Simulation summary

With PBEsol+U, we obtain for Co2NiO6Ti [R3] (remark: doubtful: the cells may be in different spin or electronic states, so their differences needn't come from the stated change) a calculated band-gap energy of 0.0 eV. Calculations on wurtzite BP [P63mc] with DD-PBE0 yield a calculated band-gap energy of 1.7 eV. Measurements on BP (adamantine, F-43m) find a band gap of 2.0 eV (300 K). With TM, we obtain for Ni3Ti [I4/mmm] a calculated band-gap energy of 0.0 eV. With r2SCAN, we obtain for CaPdSr3 [I4mm] a calculated band-gap energy of 0.0 eV. With r2SCAN+rVV10, we obtain for Au5NaZn [I-4m2] a calculated band-gap energy of 0.0 eV. With LDA (VWN), we obtain for AlNbTi [Imma] (using the NbVAl cell parameters) a calculated band-gap energy of 0.0 eV. With HSE06, we obtain for Co5Mn4 [I4/mmm] (under uniaxial strain of +3.6% in the [100] direction) a calculated band-gap energy of 0.0 eV. With r2SCAN, we obtain for Cu2HgSeSnTe3 [Cm] a calculated band-gap energy of 0.0 eV. Calculations on Mg2ZnCd3Se4Te2 [Cm] with HISS yield a calculated band-gap energy of 1.9 eV. With HSE06, we obtain for I6InScSn [P312] a calculated band-gap energy of 2.4 eV. With HSE06, we obtain for BaF6Ni [R-3m] a calculated band-gap energy of 3.8 eV. Calculations on In2Al4P3Sb3 [P-4m2] with HSE06 yield a calculated band-gap energy of 1.1 eV.